Computed values

AlIn2N2Sb in I-4m2 by DFT-LDA => unit cell volume (12 atoms) 213.6 Å³
Cu4NiCo in R-3m by DFT (PBEsol) => volume of the conventional unit cell (hexagonal axes, 18 atoms) 236.8 Å³
ordered Ge0.5Si0.5O2 in I4_1/amd by CHGNet 0.3.0 (machine-learned potential) => unit-cell volume 229.1 Å³, number of atoms in the cell 24
Fe2Ba5Po2O6 in I4/mmm by DFT (r2SCAN) => unit-cell volume 644.1 Å³, number of atoms in the cell 30
IrTa3Si4 in Pm by MACE-MPA-0 (machine-learned potential) (remark: doubtful: it relaxed to a cell whose proportions differ from the given one's by over 8%) => cell volume V 120.7 Å³, number of formula units Z 1
InSnSbTe4 in R3m by rev-vdW-DF2 => conventional cell volume (hexagonal axes, 21 atoms) 668.2 Å³
double perovskite barium indium tantalate by DFT (r2SCAN) => unit cell volume 573.2 Å³, number of formula units Z 4
C15 Pt2Na by PET-MAD-S 1.6 (machine-learned potential) => volume of the conventional unit cell 421.2 Å³, number of atoms in the cell 24
VZrTiSi6 in P2 by DFT (PBEsol) => cell volume (Z = 1) 128.0 Å³
Mo2FeKO8 in P-3m1 by DFT (PBEsol) => volume of the unit cell (12 atoms) 197.5 Å³
Cr3V2NaO8 in Cm by PBE+U => volume of the unit cell 319.8 Å³, number of atoms in the cell 28, volume per atom 11.42 Å³
SiTeH2 in P4/mmm by rev-vdW-DF2 => cell volume 64.09 Å³, number of formula units Z 1
Ni6AlGaSi4 in P6/mmm by rVV10 => unit-cell volume 162.2 Å³, number of atoms in the cell 12
Pd2NiCo in P-6m2 by r²SCAN+rVV10 => volume of the conventional unit cell (8 atoms) 103.6 Å³
Sc3GaO in Cmcm by DFT (PBEsol) => unit cell volume 324.0 Å³, number of formula units Z 4
BiDyNa2Se4 in P2/m by r²SCAN+rVV10 => unit-cell volume (Z = 1) 205.9 Å³
Bi2SbTe3 in P-3m1 by r²SCAN+rVV10 => cell volume (12 atoms) 410.0 Å³
AuSb3O6 in P2/m by DFT (PBEsol) => cell volume (10 atoms) 147.9 Å³
FeZn13 in C2/m by DFT (PBEsol) => volume of the unit cell (Z = 2) 384.4 Å³
Sn2TaSe6 in R-3 by SCAN+rVV10 => unit-cell volume (hexagonal axes) 703.7 Å³, number of atoms in the cell 27
NiMnCo2B2 in Fmm2 by DFT (r2SCAN) => cell volume V 215.9 Å³, number of atoms in the cell 24
K7LiO4 in P-43m by DFT (PBEsol) => unit-cell volume 237.5 Å³, number of formula units Z 1, volume per atom 19.79 Å³
tetragonal TlS in I4/mcm by DFT (PBEsol) => unit-cell volume (Z = 8) 405.0 Å³, volume per atom 25.31 Å³
Hf2SnPtSe8 in P2/m by vdW-DF => unit cell volume (Z = 1) 328.1 Å³